Calculated properties

crystal; functional; result
Fm-3m Pt(100) on P-6m2 NbN(10-10), fit 3; r²SCAN+rVV10; "work of interfacial separation 2.85 J/m²; shortest film–substrate distance 2.03 Å; contact potential difference V_CPD 0.316 eV"
film of Ge₄As₂Te₇(0001) on PbI₂(0001) [4H polytype]; r²SCAN+rVV10; "work of interfacial separation 0.203 J/m²; shortest film–substrate distance 3.88 Å"